Simulation summary

compound	space group	case	method	result
RbGeB₃O₇	Pna2₁	-	r2SCAN	maximum Pockels coefficient r_max 1.49 pm/V; largest EO figure of merit n³r 6.01 pm/V; maximum n³r/ε with ε along the applied field 1.14 pm/V
CuAu-I ordered InGaAs2	P-4m2	Be on Ga's site next to S on As's site, an ordered alloy	HSE06	binding energy of the complex (positive = bound) for (Be_{Ga}-S_{As})⁰ formed from Be_{Ga}¹⁻ + S_{As}¹⁺ 0.39 eV